DFT results

Crystal & Space group & System & experiment & Method & Remark & Result \\
\hline
Gd2S3-type Sc2O3 & - & - & Sc2O3 (cubic, Ia-3): band gap 6.0 eV & GW (G₀W₀@r²SCAN) & - & computed band gap 4.54 eV \\
Mn8N & #136 & - & - & DFT-r2SCAN & - & resistivity times mean free path along worst axis 18.3 ×10⁻¹⁶ Ω m² \\
HfMn3B2 & P6/mmm & - & - & r²SCAN+SOC & - & orbital moments (spins along c, Hf) -0.008 μB; orbital moments (spins along a, Hf) -0.030 μB \\
IrY6I10 & #2 & - & - & r²SCAN+rVV10 shifted to the HSE06 gap & - & refractive index at long wavelengths 2.69; electronic permittivity 7.22; refractive index at 589 nm 2.52; birefringence at long wavelengths 0.242; birefringence at 589 nm 0.533; onset of direct absorption at 1 per μm 0.59 eV \\
Al12VY3C12 & #164 & (0001) surface plane & - & DFT-r2SCAN & - & surface energy 2.29 J/m² \\
HfMgAs2 & #166 & - & - & DFT-PBEsol & - & density 7.30 g/cm³; energy above competing phases 41 meV/atom; states at Fermi level 0.20 per eV per atom \\
Ca3N2 & Ia-3 & - & band gap 1.55 eV (α, anti-bixbyite) & GW (G₀W₀@r²SCAN) & - & computed band gap 2.19 eV \\
SbTe2 & #164 & spin polarization neglected & - & r²SCAN+rVV10 & - & energy of formation -0.04 eV per atom \\
Mg3TeO6 & #148 & - & - & DFT-r2SCAN & - & electron Frohlich coupling 1.83; electron polaron binding 148 meV; electron polaron mass 0.63 m_e; mean longitudinal polar phonon 79 meV \\
Al6Si5 & R-3c & -1.6% biaxial strain in the (0001) plane & - & MS-B86bl & - & computed smallest direct gap 1.132 eV \\
stishovite (SiO2) & - & temperature: 300, bands: hse06, carriers: electrons, doping: 19 & SiO2 (phase not stated): electron mobility 20 cm²/(V s) (300 K) & AMSET (r²SCAN's bands fitted to HSE06's, with spin-orbit coupling) & - & mobility of electrons at 300 K by AMSET 357 cm²/(V s); mobility of electrons at 300 K by AMSET along the second-best axis 325 cm²/(V s); share of polar phonons in the pure crystal's scattering of electrons at 300 K 59 %; rate at which polar phonons scatter electrons in the pure crystal at 300 K 6.5 per ps; mobility with 10¹⁹ electrons per cm³ at 300 K by AMSET 128 cm²/(V s); conductivity with 10¹⁹ electrons per cm³ at 300 K by AMSET 204 S/cm \\
CsHoS2 & R-3m & - & - & DFT-HSE06 & 4f levels left out & computed least direct gap 3.65 eV \\
Y2Zr8O19 & P-4m2 & - & - & DFT-r2SCAN & - & powder d 0.92 pm/V; largest d with pump and harmonic polarised alike 1.26 pm/V; Miller ratio 0.015 pm/V \\
AgZr2Si & #123 & - & - & HISS & - & lowest optical phonon at the zone centre (negative if imaginary) 92.13 cm⁻¹ \\
Ni2CoFe & #123 & - & - & DFT-PBEsol & - & net moment 1.38 μB per atom \\
AlMnVC & #164 & - & - & DFT-r2SCAN & - & site moments (Mn) 2.36 μB; site moments (Al) -0.05 μB \\
Ru3Ti5 & #123 & - & - & DFT-PBEsol & - & lowest optical phonon at the zone centre (negative if imaginary) 86.00 cm⁻¹; resistivity from phonons at 300 K (in the basal plane) 12.19 μΩ cm; resistivity from phonons at 300 K (along c) 55.86 μΩ cm; electron-phonon coupling constant λ 0.272; electrons' mean free path at 300 K 8.507 nm \\
WIr3 & Pmmn & - & - & DFT-r2SCAN & - & mean Bader basin volume (W) 12.0 Å³; mean Bader basin volume (Ir) 15.3 Å³ \\
Y4CNS2 & #10 & (001) biaxial strain, ε = -0.8% & - & DFT-r2SCAN & - & volume 18.1 Å³ per atom \\
Cu2ZnSnS4 & I-42m & (101) surface, ending in half a plane of Zn over S & - & DFT-r2SCAN & - & surface energy 0.70 J/m² \\
TaLi5O5 & #12 & point defect O_i & - & r²SCAN with HSE06 band edges & - & transition level above valence band (+2/+1) 0.76 eV; transition level below conduction band (+2/+1) 4.61 eV; transition level above valence band (+1/0) 1.14 eV; transition level below conduction band (+1/0) 4.23 eV; transition level above valence band (0/-1) 1.38 eV; transition level below conduction band (0/-1) 3.98 eV \\
CdMg2CaO4 & #65 & (001) biaxial strain, ε = +1.5% & - & DD-RSH-CAM & - & computed smallest direct gap 5.787 eV \\
VSb2Se4 & #12 & - & - & r²SCAN+rVV10 & - & mean Bader basin volume (V) 12.2 Å³; mean Bader basin volume (Sb) 24.5 Å³; mean Bader basin volume (Se) 30.4 Å³ \\
SnSi4C & Imm2 & at 4 GPa & - & OFR2 & - & density of states within about 0.2 eV of the Fermi level 0.185 states/eV per atom \\